Calculated properties

When As1 Au2 Cs4 Sb1 (Amm2) is calculated with HSE06 hybrid DFT, the minimum optical phonon frequency ω_min at the Γ point (imaginary modes negative) is 28.57 cm^-1.